## MgNiPt2 (I4/mmm)
r2SCAN results
worst-axis resistivity scaling figure of merit ρ_0 × λ: 13.2 ×10⁻¹⁶ Ω m²
current spin polarisation P: 57 %

## triclinic Ag5Br7 (P-1)
r²SCAN+rVV10 results
worst-axis resistivity scaling figure of merit ρ_0 × λ: 211 ×10⁻¹⁶ Ω m²